Calculated properties

Cu3Ga2Sr (space group Cmcm); r2SCAN; Ga quadrupolar coupling constant CQ (absolute value) 14.7 MHz; highest-frequency Ga NQR line 7.83 MHz
LiOTlY2 (space group P4/mmm); r2SCAN; B0 81 GPa
La3Mn2N6 (space group I4/mmm); r2SCAN; optical absorption per unit volume of a small spherical particle in water between 400 and 700 nm 13 μm²/μm³; optical absorption per unit volume of a small spherical particle in water between 700 and 1350 nm 7.9 μm²/μm³
Cl2F12Pb7 (space group P-6); r2SCAN; heat of formation -2.42 eV/atom
BiInNa2S4 (space group P2/m); r2SCAN; effective mass of holes in the b direction 0.65 m_e; hole effective mass perpendicular to the bc plane 0.80 m_e; hole mass parallel to the c-axis 4.3 m_e
AgBr6Cd2K (space group C2/c); r2SCAN+rVV10; shortest Ag–Br distance 2.59 Å; shortest Cd–Br distance 2.59 Å; shortest K–Br distance 3.16 Å
Ag9Al2Zn (space group P4/mmm); r2SCAN; bare intraband plasma frequency ħω_p 7.71 eV; lowest bare plasma energy over all polarisations 7.32 eV; plasmonic quality factor −ε1/ε2 at 633 nm 1.5; solar absorptivity of the opaque material 17 %; visible transmittance T_vis at a film thickness of 10 nm 37 %; spectral width of the hyperbolic regime 0.00 eV
La2MgMoO6 (space group P-1); r2SCAN+U; heat of formation -3.18 eV/atom
Au3GaLa2Zn4 (space group P-4m2); r2SCAN; Fermi-level DOS including spin-orbit effects 0.59 per eV per atom
Fm-3m HoAs(100) on R-3m CaCN2(01-12); r2SCAN+rVV10 (remark: this method failed a lab check: work of separation); work of separation 0.671 J/m²
1T-PtS2 (space group P-3m1); r2SCAN; VBM shift per unit temperature at 300 K excluding lattice expansion 0.13 meV/K; VBM ZPR (fixed lattice) 17 meV; valence band edge shift at 300 K (fixed lattice) 48 meV
hexagonal BN(0001) with a rhombohedral RbLuO2(0001) overlayer; r2SCAN+rVV10; work of separation 0.20 J/m²; closest atomic contact across the interface 3.54 Å; interface dipole Δ -0.06 eV
CuMgY4 (space group F-43m); r2SCAN; mean Bader atomic volume of yttrium 24.1 Å3; mean Bader atomic volume of magnesium 30.4 Å3; mean Bader atomic volume of copper 33.7 Å3
BiO3Rh (space group Cmcm); r2SCAN shifted to the HSE06 gap; computed absorption onset energy minus bandgap 0.35 eV; direct absorption edge (α = 10 μm⁻¹) 2.52 eV; α at 589 nm (direct transitions only) 0.00 per μm; ideal solar cell efficiency for a 0.5 μm thick absorber with direct absorption only 13.1 %
B4Ir3Y (space group P6_3/m); r2SCAN; orbital-resolved DOS at EF for Y 4d (eV⁻¹ per Y atom) 0.12; orbital-resolved DOS at EF for Ir 5d (eV⁻¹ per Ir atom) 0.16; orbital-resolved DOS at EF for B 2p (eV⁻¹ per B atom) 0.051
amorphous As19Te81; r2SCAN+rVV10; density (d) 5.593 g/cc; mean coordination 2.383; mean bond length ⟨d⟩ 2.761 Å; formation energy E_f 0.122 eV/atom